Within B3LYP, CuCrO2 in R-3m is found to have a conventional cell volume (hexagonal axes, 12 atoms) of 135.2 Å³ and a volume per atom of 11.27 Å³.
Within r2SCAN meta-GGA, PbMg2O4 in Imma, No. 74 is found to have a conventional cell volume of 344.7 Å³ and a number of formula units Z of 4.